Simulation summary

We ran AM05 on SrCaO<sub>4</sub> (strontium calcium oxide) (C2) and found that its incompressibility is 85 GPa.

When NiSr<sub>2</sub>O<sub>3</sub>F (P4/nmm) is calculated with PET-OMat-S (machine-learned potential), the incompressibility is 91 GPa.

When W<sub>2</sub>CoNiSi<sub>2</sub> (tungsten cobalt nickel silicide) (R-3m) is calculated with PBEsol, the incompressibility is 212 GPa.

When CaMgPb (Pnma) is calculated with r²SCAN, the incompressibility is 41 GPa.

When V4Ni3 (P6/mmm) is calculated with MACE-MPA-0 (machine-learned potential), the incompressibility is 171 GPa.

When Ba<sub>5</sub>V<sub>5</sub>O<sub>14</sub> (barium vanadium oxide) (P-3m1) is calculated with r²SCAN, the incompressibility is 102 GPa.

When Ti4MoMn5 (P4/mmm) is calculated with r²SCAN, the incompressibility is 151 GPa.

When Ba<sub>4</sub>SrCa<sub>8</sub> intermetallic (R-3m) is calculated with r²SCAN, the incompressibility is 13 GPa.

When Fe<sub>2</sub>Rh<sub>4</sub>ZnGa intermetallic (P4/mmm) is calculated with r²SCAN, the incompressibility is 217 GPa.

When BaCaNb<sub>2</sub>B<sub>8</sub> (barium calcium niobium boride) (Immm) is calculated with PET-MAD-S 1.6 (machine-learned potential), the incompressibility is 165 GPa.

We ran r²SCAN on Hf<sub>2</sub>Cr<sub>2</sub>C<sub>3</sub> (hafnium chromium carbide) (C2/m) and found that its incompressibility is 190 GPa.

We ran HSE06 on Sc<sub>4</sub>As<sub>2</sub>PSe (P4/mmm) and found that its incompressibility is 97 GPa.

When Ti4PbC3 (R-3m) is calculated with r²SCAN, the incompressibility is 169 GPa.

Measurements on BaCuO2 (Im-3m) find a bulk modulus of 114 GPa. We ran r²SCAN on BaCuO<sub>2</sub> (barium copper oxide) (R-3m) and found that its incompressibility is 52 GPa.

When GaInNi<sub>2</sub>Co<sub>2</sub>Mn<sub>2</sub> (P-4m2) is calculated with r²SCAN, the incompressibility is 159 GPa.

We ran r2SCAN+U on Rb<sub>2</sub>NaMnF<sub>6</sub> (rubidium sodium manganese fluoride) (I4/mmm) and found that its incompressibility is 47 GPa.